## Cu₃Nb₂O₈ (P1̄, #2), at 300 kelvin
r2SCAN results
a-axis lattice thermal conductivity of a single 100 nm grain: 3.1 W/(m·K)
intragrain lattice thermal conductivity along b for a grain size of 100 nm: 2.4 W/(m·K)
c-axis lattice thermal conductivity of a single 100 nm grain: 3.4 W/(m·K)

## BaCaCu₂Si₂ (P3̄m1, #164)
r2SCAN results
Im ε_inter at ħω = 0.5 eV: 14
Im ε_inter at ħω = 0.75 eV: 17
Im ε_inter at ħω = 1 eV: 24
Im ε_inter at ħω = 1.25 eV: 21
Im ε_inter at ħω = 1.5 eV: 16
Im ε_inter at ħω = 2 eV: 9.4

## Fe₈Co(631) surface (I4/mmm, #139)
r2SCAN results
surface formation energy: 2.67 J/m^2

## strontium zirconium oxide (Cmcm, #63), p-type transport
r2SCAN + SOC results
peak τ-scaled power factor σS²/τ at room temperature: 18 ×10¹⁰ W/(m K² s)
peak τ-scaled power factor σS²/τ at 600 K: 40 ×10¹⁰ W/(m K² s)

## Sc₃BSb (Pm3̄m, #221)
r2SCAN results
spectral reflectance R(λ) at 450 nm: 43 %
spectral reflectance R(λ) at 550 nm: 41 %
spectral reflectance R(λ) at 633 nm: 48 %
spectral reflectance R(λ) at 650 nm: 49 %

## Li2NiMn(PO4)2 (P21/m)
r2SCAN+U results
electron band mass: 8.90 m0

## Hf3Al2B4 (R32)
PET-OMat-S (machine-learned potential) results
Debye temperature from elastic constants: 520.1 K

## α-calcium hydride
PET-OMAD-S (machine-learned potential) results
bulk modulus: 48 GPa

## K₂ScSi₄O₁₀F (I4/m, #87)
r2SCAN results
EFG tensor eigenvalue Vzz for K: 0.77 ×10²¹ V/m²
electric field gradient asymmetry η at the potassium nucleus: 0.24
unsigned quadrupole coupling constant (QCC) of K: 1.13 MHz
highest NQR transition frequency for K: 0.569 MHz
EFG tensor eigenvalue Vzz for Sc: 2.82 ×10²¹ V/m²
electric field gradient asymmetry η at the scandium nucleus: 0.00

## Ti2PdCu (P4/mmm)
MACE-MPA-0 (machine-learned potential) results
remark: doubtful: it relaxed to a cell whose proportions differ from the given one's by over 8%
enthalpy of formation: -0.28 eV per atom

## BaZrF6 (R-3m)
r2SCAN results
unsigned quadrupole coupling constant (QCC) of Zr: 28.0 MHz
highest NQR transition frequency for Zr: 8.40 MHz
EFG tensor eigenvalue Vzz for F: -2.73 ×10²¹ V/m²
electric field gradient asymmetry η at the fluorine nucleus: 0.64

## BiWO₄F (C2/m, #12)
r2SCAN shifted to the HSE06 gap results
refractive index at 31° from [001] at a wavelength of 589 nm: 1.93
nb(589 nm): 1.94
principal refractive index at 589 nm (49° from a): 1.94

## MoSn2S3Se3 (R3)
TASK results
average DOS within approximately ±0.2 eV of the Fermi level: 0.263 states/eV per atom

## In₂GaAlP₄ (R3m, #160)
WC results
computed smallest direct gap: 0.963 eV

## xenotime erbium orthophosphate, V_O, in the growth limit that most favours this defect
r2SCAN with HSE06 band edges results
remark: further charges may be stable
formation energy at the VBM for charge state +2: -4.29 eV
formation energy at the VBM for charge state +1: -1.32 eV
formation energy at the VBM for charge state 0: 1.28 eV
formation energy at the VBM for charge state -1: 8.37 eV
formation energy at the VBM for charge state -2: 14.96 eV

## Na₄CrSbO₆ (C2, #5)
r2SCAN+U results
bulk modulus: 103 GPa

## Al6GaP3As4 (R3m)
GAM results
mean atomic volume: 22.4 Å³ per atom

## strontium germanate (P1̄, #2), Cl_O, on the 2i (0.42, 0.1, 0.84) site
DD-RSH-CAM results
trap level Et − Ev (+1/-1): 5.61 eV
trap depth Ec − Et (+1/-1): 1.83 eV

## holmium orthoarsenate (I4₁/amd, #141), V_Ho
r2SCAN with HSE06 band edges results
remark: further charges may be stable
ZPL (e⁻ capture at q = -2): 3.62 eV
relaxation energy for electron capture in charge state -2: 1.41 eV
avg. phonon energy (e⁻ capture at q = -2): 60 meV
lower bound on the electron–phonon coupling strength (Huang–Rhys S) for electron capture at defect charge -2: 23.6
classical barrier for electron capture by multiphonon emission at a center of charge -2: 0.86 eV
emission peak energy for radiative electron capture in charge state -2: 2.21 eV

## Ag₆ZrF₁₂(112̄0) surface (R3̄, #148), terminated by AgF over F
r2SCAN results
electron work function: 6.27 eV

## Sr₄Ca₃Zn (P4/mmm, #123)
r2SCAN results
electron population outside the atomic regions per formula unit: 0.09

## WMo₂Al(011) surface (Ama2, #40), terminated by Mo over WMoAl
r2SCAN results
electron work function: 4.13 eV

## MgBeSi₂P₄(100) surface (I4̄, #82)
the study of adsorption in HSE06 (starting from r2SCAN's structures) results
hybrid-DFT (HSE06) adsorption energy for *O: -2.06 eV
hybrid-DFT (HSE06) adsorption energy for *S: -1.98 eV
ΔΔE_ads(O − S) from HSE06 hybrid DFT: -0.08 eV

## glassy Si₃₀.₆Mg₁₀.₇O₃₂.₃N₂₆.₄
r2SCAN+rVV10 results
remark: a learned potential made the glass
volumetric mass density: 2.854 g/cc
E-modulus: 160 GPa
avg. CN of cations: 4.21
average bond distance: 1.808 Å
formation energy: -2.08 eV per atom